C₁₆H₄F₁₀N₄ (P1̄, no. 2) was studied in rVV10, where its unit cell volume equals 359.1 Å³ and its number of formula units Z equals 1.
La₆RhIr₂Au (R3, no. 146) was studied in r2SCAN, where its cell volume (hexagonal axes) equals 944.7 Å³ and its number of formula units Z equals 3.